{"compound": "Y2PoTe", "space_group": "No. 123", "method": "DFT (r2SCAN)", "cell volume [Å³]": 122.2, "number of formula units Z": 1, "volume per atom [Å³]": 30.55}
{"compound": "SrAgAl2", "space_group": "No. 160", "method": "DFT (r2SCAN)", "cell volume (hexagonal axes, 12 atoms) [Å³]": 299.3}
{"compound": "Ru3PtAl4", "space_group": "No. 166", "method": "DFT (r2SCAN)", "cell volume (hexagonal axes) [Å³]": 321.0, "number of atoms in the cell": 24, "volume per atom [Å³]": 13.38}
{"compound": "C4O2S4", "space_group": "No. 14", "method": "PET-OMat-S+D3(BJ) (machine-learned potential)", "cell volume (20 atoms) [Å³]": 353.2}
{"compound": "Fe2AlGa3O8", "space_group": "No. 166", "method": "DFT (r2SCAN)", "remark": "not the ground state", "cell volume (hexagonal axes) [Å³]": 431.8, "number of formula units Z": 3}
{"compound": "TiSnPt2S8", "space_group": "No. 12", "method": "PET-OMat-S (machine-learned potential)", "cell volume [Å³]": 517.0, "number of formula units Z": 2}
{"compound": "CdSnSe2", "space_group": "No. 187", "method": "rVV10", "cell volume (Z = 2) [Å³]": 276.6}
{"compound": "cyanospinel potassium tetracyanomercurate", "method": "r²SCAN+rVV10", "cell volume (Z = 8) [Å³]": 2055, "volume per atom [Å³]": 23.35}
{"compound": "SrCaAuSb", "space_group": "No. 216", "method": "DFT (r2SCAN)", "cell volume [Å³]": 457.0, "number of formula units Z": 4, "volume per atom [Å³]": 28.57}
{"compound": "TlIn3As2P2", "space_group": "No. 35", "method": "DFT (r2SCAN)", "cell volume (Z = 2) [Å³]": 441.3, "volume per atom [Å³]": 27.58}
{"compound": "vanadium dioxide", "space_group": "No. 141", "method": "MACE-MPA-0 (machine-learned potential)", "cell volume [Å³]": 138.6, "number of formula units Z": 4}
{"compound": "β-indium monoselenide", "method": "r²SCAN+rVV10", "cell volume (Z = 4) [Å³]": 237.4}